| crystal | space group | functional | B$_{0}$ [GPa] |
|---|---|---|---|
| Na2FeAlO4 | Pc | r²SCAN+U | 82 |
| MgAs$_{2}$O$_{6}$ | P-31m | r²SCAN | 152 |
| Ga$_{3}$AgCa$_{3}$ | C2/m | r²SCAN | 47 |
| Ba2CaO3 | Immm | PBEsol | 82 |
| ordered MnTe$_{0.75}$Se$_{0.25}$ | P-6m2 | r²SCAN | 57 |
| C12H17NO4 | C2/c | r²SCAN+rVV10 | 21 |
| IrNbB$_{3}$ | Cmcm | r²SCAN | 317 |
| BeNi$_{2}$Si | Fm-3m | PBEsol | 216 |
| Hg5Re2O10 | P21/c | r²SCAN+rVV10 | 43 |
| IrGe | P6$_{3}$/mmc | PET-OMAD-S (machine-learned potential) | 199 |
| Ru$_{8}$Cr | I4/mmm | MACE-MPA-0 (machine-learned potential) | 306 |
| FeMn$_{2}$Nb$_{3}$C | Fd-3m | r²SCAN | 177 |
| CuKO$_{2}$ | Cmcm | r²SCAN+U | 41 |
| C$_{5}$H$_{3}$AgO$_{3}$ | P2$_{1}$/c | r²SCAN+rVV10 | 22 |
| Ga$_{5}$Co$_{8}$Fe$_{3}$ | R-3m | r²SCAN | 190 |
| ZnNiMg$_{4}$ | I4/mcm | r²SCAN | 56 |